First-principles data

Ba2SrPbTe2S2 in P2/m
functional: DFT-PBEsol
unit cell volume (Z = 1): 271.1 Å³
volume per atom: 33.89 Å³

ferroelectric lithium tantalate in R3c, no. 161
functional: PET-MAD-S 1.6 (machine-learned potential)
unit cell volume (hexagonal axes): 314.2 Å³
number of formula units Z: 6

intermetallic MnFeCoNi₅ in Pmm2, no. 25
functional: DFT-PBEsol
unit cell volume: 85.58 Å³
number of formula units Z: 1

Sn2SeTe in R-3m
functional: DFT-PBEsol
unit cell volume (hexagonal axes, 12 atoms): 343.4 Å³
volume per atom: 28.61 Å³

BaSb2As2O11 in R-3m
functional: DFT-HSE06
unit cell volume (hexagonal axes): 742.6 Å³
number of formula units Z: 3

ZrTi2Ru in P4mm
functional: DFT-HSE06
unit cell volume: 68.64 Å³
number of atoms in the cell: 4

Sb₄Se₈Si in F4̄3m, no. 216
functional: SevenNet-0 (machine-learned potential)
unit cell volume: 1556 Å³
number of atoms in the cell: 52

CuNi₂O₃ (copper nickel oxide) in C2/m, no. 12
functional: DFT-HSE06
unit cell volume (Z = 2): 112.4 Å³

As₃₁GdSe₃₂Te₁₆ in Cm, no. 8
functional: r²SCAN+rVV10
unit cell volume: 4208 Å³
number of atoms in the cell: 160
volume per atom: 26.30 Å³

CaBeBCN in P4/mbm
functional: DFT-r2SCAN
unit cell volume: 210.6 Å³
number of atoms in the cell: 20
volume per atom: 10.53 Å³

intermetallic CoRh₂Zn in P4/mmm, no. 123
functional: DFT-HSE06
unit cell volume: 53.08 Å³
number of atoms in the cell: 4

Mg₂ZnO₃ (magnesium zinc oxide) in P3̄m1, no. 164
functional: DFT-PBEsol
unit cell volume (Z = 1): 56.83 Å³
volume per atom: 9.472 Å³

indium(III) phosphide in I4/mcm, no. 140
functional: DFT-r2SCAN
unit cell volume (16 atoms): 335.7 Å³
volume per atom: 20.98 Å³

Ba₂LaRuO₆ (barium lanthanum ruthenium oxide) in P1̄, no. 2
functional: DFT-HSE06
remark: not the ground state
unit cell volume (10 atoms): 155.2 Å³

RhSb3 in Im-3
functional: DFT-r2SCAN
unit cell volume: 807.4 Å³
number of atoms in the cell: 32

SbTeSe4 in C2/c
functional: rev-vdW-DF2
unit cell volume: 1289 Å³
number of atoms in the cell: 48

CrMoN₂ (chromium molybdenum nitride) in P6₃/mmc, no. 194
functional: DFT-PBEsol
remark: doubtful
unit cell volume: 71.53 Å³
number of atoms in the cell: 8

KNa₂Sb (potassium sodium antimonide) in Fm3̄m, no. 225
functional: PET-OMat-S (machine-learned potential)
unit cell volume (Z = 4): 476.4 Å³

SnSi3O8 in P2/m
functional: SevenNet-l3i5 (machine-learned potential)
unit cell volume (12 atoms): 108.4 Å³
volume per atom: 9.035 Å³

InGaO₃ (indium gallium oxide) in R32, no. 155
functional: SevenNet-l3i5 (machine-learned potential)
unit cell volume (hexagonal axes): 349.4 Å³
number of atoms in the cell: 30
volume per atom: 11.65 Å³

antifluorite lithium selenide in Fm3̄m, no. 225
functional: DFT (LDA)
unit cell volume (Z = 4): 204.1 Å³

intermetallic ScCuNiSn in F4̄3m, no. 216
functional: DFT-r2SCAN
unit cell volume (Z = 4): 247.8 Å³
volume per atom: 15.49 Å³

AsCsN₂Zn₄ in P4/mmm, no. 123
functional: PET-OMat-S (machine-learned potential)
unit cell volume: 144.4 Å³
number of formula units Z: 1

AsN₂Ti₃ in P6₃/mmc, no. 194
functional: DFT-r2SCAN
unit cell volume: 140.0 Å³
number of formula units Z: 2

CsTlHfO₃ (cesium thallium hafnium oxide) in Cmcm, no. 63
functional: DFT-HSE06
unit cell volume (Z = 4): 541.0 Å³

Hf₂ZrTiN₄ (hafnium zirconium titanium nitride) in Pmmm, no. 47
functional: DFT-HSE06
unit cell volume: 89.08 Å³
number of atoms in the cell: 8

Mg₄Au₃Ge (magnesium gold germanide) in R3̄m, no. 166
functional: DFT-PBEsol
unit cell volume (hexagonal axes, Z = 3): 421.4 Å³

LiCoAlF₆ (lithium cobalt aluminum fluoride) in P3̄1c, no. 163
functional: PBE+U
unit cell volume: 188.8 Å³
number of formula units Z: 2

ZnAl2Se4 in Ama2
functional: DFT-PBE
unit cell volume (28 atoms): 697.9 Å³

niobium pentafluoride in C2/m, no. 12
functional: r²SCAN+rVV10
unit cell volume: 637.9 Å³
number of formula units Z: 8

AsH₃Mg₃ in Pm3̄m, no. 221
functional: DFT-PBEsol
unit cell volume (Z = 1): 117.6 Å³
volume per atom: 16.80 Å³

BaLa₂Nb₂O₉ (barium lanthanum niobium oxide) in I4/mmm, no. 139
functional: DFT-HSE06
unit cell volume (28 atoms): 395.7 Å³
volume per atom: 14.13 Å³